Computed values

orthorhombic perovskite lanthanum yttrium oxide, vacancy-mediated O self-diffusion, ion charge: -2, path: the easiest; HSE06 on a learned potential's paths; E_m: 0.45 eV
hexagonal boron nitride, diffusion of interstitial As, q = +1, unpaired electrons: 2; HSE; energy barrier for migration within the (0 0 1) plane: 0.02 eV
InP, Cu migration by the interstitial mechanism, zinc-blende, charge +1; RPA+ on HSE06's orbitals; migration barrier in all three dimensions: 0.66 eV
BiSbS3 [Pnma], S migration by the vacancy mechanism, charge: -2, path: the easiest; HSE06 on a learned potential's paths; E_m: 0.56 eV
Y3Al5O12 [Ia-3d], B migration by the interstitial mechanism, garnet, charge +3; HSE; energy barrier for three-dimensional migration: 1.25 eV
bixbyite scandium oxide, V_Sc-mediated Ti_Sc diffusion, q = -2; HSE; energy barrier for three-dimensional migration: 2.89 eV; highest transition-state energy among solute hops: 2.89 eV
orthorhombic silver thiophosphate [Pmn2₁, No. 31], vacancy-mediated Ag self-diffusion, ion charge: 1, path: the easiest; r2SCAN on a learned potential's paths; E_m: 0.31 eV
SiC, Mn migration by the interstitial mechanism, 3C, charge +1; RPA+ on HSE06's orbitals (remark: At the highest saddle the closed shell isn't the lowest electronic state; If the spin changes on the way, to 4 unpaired electrons, the barrier in r2SCAN could be as low as 2.45 eV; If the spin changes on the way, to 4 unpaired electrons, the barrier in HSE06 could be as low as 2.24 eV; If the spin changes on the way, to 2 unpaired electrons, the barrier in r2SCAN in the smaller cell could be as low as 3.25 eV; this method missed its lab check); migration barrier in all three dimensions: 3.95 eV